Computed values

When a niobium-on-lead antisite defect (Nb$_{\mathrm{Pb}}$) in Pb$_2$NbO$_2$(SeO$_3$)$_2$Cl (No. 4) (Wyckoff position 2a (0.31, 0.45, 0.52)) is calculated with r2SCAN with HSE06 band edges (remark: further charges may be stable), the zero-phonon line energy E$_{ZPL}$ for capture of a hole by the defect with charge +2 is 2.27 eV, the Franck–Condon shift for hole capture at charge +2 is 0.95 eV, the mean phonon energy ħω for hole capture at q = +2 is 61 meV, the luminescence band maximum for radiative capture of a hole by the defect with charge +2 is 1.33 eV and the emission linewidth at 300 K for hole capture by the +2 charge state is 0.62 eV.
When a magnesium-on-strontium antisite defect (Mg$_{\mathrm{Sr}}$) in SrMg$_2$S$_3$ (No. 164) is calculated with r2SCAN with HSE06 band edges, the 0–0 transition energy for electron capture starting from charge state +1 is 3.22 eV, the reorganization energy for electron capture by the q = +1 defect is 1.10 eV, the average phonon energy for electron capture in charge state +1 is 30 meV, the lower limit of the Huang-Rhys parameter for electron capture at q = +1 is 36.8, the configuration-coordinate crossing-point barrier for electron capture by the +1 charge state is 1.02 eV and the E$_{em}$ (radiative e⁻ capture, initial charge +1) is 2.12 eV.
When a fluorine interstitial (F$_{\mathrm{i}}$) in Sr$_6$Al$_7$O$_{16}$F (No. 122) is calculated with r2SCAN with HSE06 band edges (remark: further charges may be stable), the 0–0 transition energy for electron capture starting from charge state 0 is 3.53 eV, the reorganization energy for electron capture by the q = 0 defect is 2.26 eV, the average phonon energy for electron capture in charge state 0 is 47 meV, the lower limit of the Huang-Rhys parameter for electron capture at q = 0 is 47.9, the configuration-coordinate crossing-point barrier for electron capture by the 0 charge state is 0.18 eV and the E$_{em}$ (radiative e⁻ capture, initial charge 0) is 1.27 eV.
When an oxygen interstitial (O$_{\mathrm{i}}$) in In$_2$MoO$_6$ (No. 136) is calculated with r2SCAN with HSE06 band edges (remark: further charges may be stable), the zero-phonon line energy E$_{ZPL}$ for capture of a hole by the defect with charge -2 is 1.63 eV and the classical energy barrier for hole capture by multiphonon emission at charge -2 is 0.09 eV.
When an arsenic dopant on a selenium site (As$_{\mathrm{Se}}$) in zincblende MgSe is calculated with r2SCAN+rVV10 with HSE06 band edges, the 0–0 transition energy for electron capture starting from charge state 0 is 1.97 eV, the reorganization energy for electron capture by the q = 0 defect is 0.57 eV, the average phonon energy for electron capture in charge state 0 is 33 meV, the lower limit of the Huang-Rhys parameter for electron capture at q = 0 is 17.1, the configuration-coordinate crossing-point barrier for electron capture by the 0 charge state is 0.86 eV and the E$_{em}$ (radiative e⁻ capture, initial charge 0) is 1.40 eV.
When an oxygen interstitial (O$_{\mathrm{i}}$) in brannerite CdV$_2$O$_6$ is calculated with r2SCAN with HSE06 band edges, the 0–0 transition energy for electron capture starting from charge state +1 is 2.40 eV, the reorganization energy for electron capture by the q = +1 defect is 1.01 eV, the average phonon energy for electron capture in charge state +1 is 81 meV, the lower limit of the Huang-Rhys parameter for electron capture at q = +1 is 12.5 and the E$_{em}$ (radiative e⁻ capture, initial charge +1) is 1.39 eV.
We ran r2SCAN+rVV10 with HSE06 band edges on a magnesium monovacancy (V$_{\mathrm{Mg}}$) in Mg$_3$TeSe$_2$ (No. 9) (Wyckoff position 4a (0.03, 0.41, 0.02)) and found that its zero-phonon line energy E$_{ZPL}$ for capture of a hole by the defect with charge -2 is 1.79 eV, its Franck–Condon shift for hole capture at charge -2 is 0.36 eV, its mean phonon energy ħω for hole capture at q = -2 is 28 meV, its lower bound on the HR factor for hole capture at charge -2 is 13.2, its classical energy barrier for hole capture by multiphonon emission at charge -2 is 1.40 eV and its luminescence band maximum for radiative capture of a hole by the defect with charge -2 is 1.43 eV.
When Sc vacancy in calcite-type ScBO3 (R-3c) is calculated with r2SCAN with HSE06 band edges, the 0–0 transition energy for electron capture starting from charge state -2 is 4.03 eV, the reorganization energy for electron capture by the q = -2 defect is 1.40 eV, the average phonon energy for electron capture in charge state -2 is 89 meV, the lower limit of the Huang-Rhys parameter for electron capture at q = -2 is 15.6, the configuration-coordinate crossing-point barrier for electron capture by the -2 charge state is 1.24 eV and the E$_{em}$ (radiative e⁻ capture, initial charge -2) is 2.63 eV.
We ran r2SCAN with HSE06 band edges on Fᵢ in barium hexafluorostannate (BaSnF₆) (No. 148) and found that its 0–0 transition energy for electron capture starting from charge state 0 is 4.95 eV, its reorganization energy for electron capture by the q = 0 defect is 2.51 eV, its E$_{em}$ (radiative e⁻ capture, initial charge 0) is 2.44 eV and its free-to-bound emission linewidth at 300 K (electron capture in charge state 0) is 0.95 eV.
When a sulfur interstitial (S$_{\mathrm{i}}$) in Pd$_3$P$_2$S$_8$ (No. 164) is calculated with r2SCAN+rVV10 with HSE06 band edges, the 0–0 transition energy for electron capture starting from charge state +1 is 1.90 eV, the reorganization energy for electron capture by the q = +1 defect is 0.74 eV, the average phonon energy for electron capture in charge state +1 is 13 meV, the lower limit of the Huang-Rhys parameter for electron capture at q = +1 is 58.3, the configuration-coordinate crossing-point barrier for electron capture by the +1 charge state is 0.46 eV and the E$_{em}$ (radiative e⁻ capture, initial charge +1) is 1.16 eV.
We ran r2SCAN with HSE06 band edges on an aluminum dopant on a hafnium site (Al$_{\mathrm{Hf}}$) in HfSnO$_4$ (No. 65) (remark: further charges may be stable) and found that its 0–0 transition energy for electron capture starting from charge state 0 is 3.05 eV, its reorganization energy for electron capture by the q = 0 defect is 1.16 eV, its average phonon energy for electron capture in charge state 0 is 57 meV, its lower limit of the Huang-Rhys parameter for electron capture at q = 0 is 20.2, its configuration-coordinate crossing-point barrier for electron capture by the 0 charge state is 0.77 eV and its E$_{em}$ (radiative e⁻ capture, initial charge 0) is 1.89 eV.
We ran r2SCAN with HSE06 band edges on a nitrogen monovacancy (V$_{\mathrm{N}}$) in alpha-NaFeO2-type SrHfN$_2$ (remark: further charges may be stable) and found that its 0–0 transition energy for electron capture starting from charge state +3 is 0.63 eV, its reorganization energy for electron capture by the q = +3 defect is 0.51 eV, its average phonon energy for electron capture in charge state +3 is 44 meV, its lower limit of the Huang-Rhys parameter for electron capture at q = +3 is 11.4 and its configuration-coordinate crossing-point barrier for electron capture by the +3 charge state is 0.01 eV.
We ran r2SCAN with HSE06 band edges on a lithium dopant on a cadmium site (Li$_{\mathrm{Cd}}$) in CdPdF$_6$ (No. 148) (remark: further charges may be stable) and found that its 0–0 transition energy for electron capture starting from charge state 0 is 2.72 eV, its reorganization energy for electron capture by the q = 0 defect is 0.72 eV, its average phonon energy for electron capture in charge state 0 is 53 meV, its lower limit of the Huang-Rhys parameter for electron capture at q = 0 is 13.5, its configuration-coordinate crossing-point barrier for electron capture by the 0 charge state is 1.40 eV and its E$_{em}$ (radiative e⁻ capture, initial charge 0) is 2.01 eV.
When Na vacancy in Na5Hf2F13 (C2/m) (site 4i at 0.16 0 0.43) is calculated with r2SCAN with HSE06 band edges (remark: further charges may be stable), the 0–0 transition energy for electron capture starting from charge state 0 is 6.25 eV, the reorganization energy for electron capture by the q = 0 defect is 3.02 eV, the average phonon energy for electron capture in charge state 0 is 49 meV, the lower limit of the Huang-Rhys parameter for electron capture at q = 0 is 61.1, the configuration-coordinate crossing-point barrier for electron capture by the 0 charge state is 0.86 eV and the E$_{em}$ (radiative e⁻ capture, initial charge 0) is 3.23 eV.
When a rhodium monovacancy (V$_{\mathrm{Rh}}$) in RhSbSe (No. 198) is calculated with r2SCAN with HSE06 band edges, the 0–0 transition energy for electron capture starting from charge state 0 is 0.60 eV, the reorganization energy for electron capture by the q = 0 defect is 0.06 eV, the E$_{em}$ (radiative e⁻ capture, initial charge 0) is 0.54 eV and the free-to-bound emission linewidth at 300 K (electron capture in charge state 0) is 0.13 eV.
We ran r2SCAN with HSE06 band edges on interstitial H in BaAg2S2 (P-3m1) and found that its zero-phonon line energy E$_{ZPL}$ for capture of a hole by the defect with charge -1 is 1.02 eV, its Franck–Condon shift for hole capture at charge -1 is 0.41 eV, its mean phonon energy ħω for hole capture at q = -1 is 52 meV, its classical energy barrier for hole capture by multiphonon emission at charge -1 is 0.22 eV, its luminescence band maximum for radiative capture of a hole by the defect with charge -1 is 0.61 eV and its emission linewidth at 300 K for hole capture by the -1 charge state is 0.39 eV.